r²SCAN gives Ti5VRh4 in P4/mmm, tetragonal a total spin moment of 0.00 μB per formula unit.
PBEsol predicts that CaLaH5 in R3m, rhombohedral has a magnetic moment of 0.00 μB per formula unit.
r²SCAN gives Sr3Nb6Si4O26 in P31m, trigonal a magnetic moment of 0.00 μB per formula unit.
SCAN predicts that L12 Ni3Fe in Pm-3m has a magnetic moment of 5.29 μB/formula unit.
r²SCAN predicts that Sc2(SO3)(SO4)2 in Cc, monoclinic has a net magnetic moment of 0.00 μB per formula unit.
r²SCAN gives ScVCo2Sb2 in Pmn21, orthorhombic a magnetic moment of 0.00 μB per formula unit.
r2SCAN+U gives GaVO4 in C2221, orthorhombic a total spin moment per formula unit of 0.00 μB.
r²SCAN predicts that MgCd2V2O8 in P21/c has a magnetic moment per formula unit of 0.00 μB.
r2SCAN+rVV10 gives CrS in Fm-3m, cubic a total magnetic moment of 0.00 μB/formula unit.
PBEsol gives Be4MnZn in F-43m, cubic a magnetic moment per formula unit of 2.69 μB.
r²SCAN predicts that Li3SbO4 in I4/mmm, tetragonal has a magnetic moment per formula unit of 0.00 μB.
r2SCAN+U gives CaLa2CoO6 in R-3, rhombohedral (remark: the magnetic order is undecided) a total spin moment of 1.0 μB per formula unit.
r²SCAN gives NbPtAu in P4/nmm a total magnetic moment of 0.00 μB/formula unit.
WC predicts that TiMo2CN2 in P3m1, trigonal has a net moment of 0.29 μB per formula unit.
r2SCAN+D4 gives 1T-Nb2CS2 a magnetic moment of 0.00 μB per formula unit.
r²SCAN gives Y4Mg3Rh in P4/mmm a net magnetic moment per formula unit of 0.00 μB.